Calculations on WRe₂ (#191) with DFT (PBE) yield a magnetic moment per formula unit of 0.00 μB.

Calculations on PdCoSn₂Sb₄ (#12) with DFT (PBE) yield a magnetic moment per formula unit of 0.00 μB.

With r2SCAN meta-GGA, we obtain for Ta₄MoMn (#123) a magnetic moment per formula unit of 0.00 μB.

With r²SCAN+rVV10, we obtain for Ag₂InGaTe₂Se₂ (#5) a magnetic moment per formula unit of 0.00 μB.

With r2SCAN meta-GGA, we obtain for HfV2O7 (P63/mmc) a magnetic moment per formula unit of 0.00 μB.

Calculations on TlFe(CO₃)₂ (#148) with r2SCAN meta-GGA yield a magnetic moment per formula unit of 0.00 μB.

With r2SCAN meta-GGA, we obtain for LaIn₃ (#221) a magnetic moment per formula unit of 0.00 μB.

Calculations on Mg7Ti (P-6m2) with AM05 (remark: another spin order may be lower) yield a magnetic moment per formula unit of 1.37 μB.

Calculations on Y₃ZnC₃ (#51) with r²SCAN+rVV10 yield a magnetic moment per formula unit of 0.00 μB.

Calculations on YUBi₂ (#123) with HSEsol (remark: another spin order may be lower) yield a magnetic moment per formula unit of 2.73 μB.

With DFT (PBE), we obtain for perovskite MgCoH₃ a magnetic moment per formula unit of 0.00 μB.

Calculations on Cs2Se2 (Immm) with r²SCAN+rVV10 yield a magnetic moment per formula unit of 0.00 μB.